Simulation summary

## Pb<sub>2</sub>SeTe in R-3m
PET-OMAD-S (machine-learned potential) results
unit-cell volume (hexagonal axes): 370.3 Å³
number of formula units Z: 3

## BiAl7C32N16H32Br24 in C2
r2SCAN+D4 results
unit cell volume: 3530 Å³
number of formula units Z: 2

## HfSH<sub>2</sub> in Pmn2<sub>1</sub>
r²SCAN results
unit-cell volume: 87.65 Å³
number of atoms in the cell: 8

## La<sub>6</sub>InAgZn<sub>4</sub> in I4/mmm
HSE06 results
conventional cell volume: 670.0 Å³
number of atoms in the cell: 24

## MnPtCu in P3m1
PET-OMat-S (machine-learned potential) results
remark: not the ground state
cell volume: 42.31 Å³
number of formula units Z: 1

## CoZnH3 in Pm-3m
r²SCAN results
conventional cell volume (5 atoms): 33.90 Å³
volume per atom: 6.780 Å³

## Hf<sub>5</sub>TiNi<sub>4</sub>Zn<sub>2</sub> in I4/mmm
PET-OMat-S (machine-learned potential) results
conventional cell volume: 389.7 Å³
number of formula units Z: 2

## Ca<sub>2</sub>BiTaO<sub>6</sub> in C2/m
r²SCAN results
conventional cell volume (20 atoms): 279.8 Å³